Compound  Functional  Energy per unit interface area [J/m2]
VNi$_{3}$/InAlP$_{2}$ (001) stack  DFT (r2SCAN)  0.52
TiCu/3C-SiC (110) stack  DFT (r2SCAN)  0.79
Ni$_{2}$B/InGaP$_{2}$ (001) stack  DFT (r2SCAN)  0.85
Lu3Si5 on diamond(001)  DFT (r2SCAN)  3.44
BeAu/ZnO (000$\bar{1}$) stack  DFT (r2SCAN)  -3.14
NiBi$_{2}$/Si (001) stack  DFT (r2SCAN)  -0.03
V/N-terminated diamond (110) stack  DFT (r2SCAN)  2.22
IrO$_{2}$/InAs (110) stack  DFT (r2SCAN)  -1.39
BaSi/AlN (000$\bar{1}$) stack  DFT (r2SCAN)  1.67
C49-TiSi2 on InAs(110)  DFT (r2SCAN)  0.672
ScPd2Ga on InP(001)  DFT (r2SCAN)  0.26
ScB$_{12}$/diamond (110) stack  DFT (r2SCAN)  3.73
NiGe/H-terminated diamond (001) stack  DFT (r2SCAN)  1.67
IrGe on Si(001)  DFT (r2SCAN)  -0.13
TiPdGe/6H-SiC (0001) stack  DFT (r2SCAN)  1.26
Ti$_{2}$Pd/GaAs (110) stack  DFT (r2SCAN)  0.30